Calculated properties

PbFe(TeO3)2 (C2/c) by r2SCAN+U+rVV10 -> d_NN(Te–O) 1.87 angstrom, d_NN(Fe–O) 1.95 angstrom, d_NN(Pb–O) 2.55 angstrom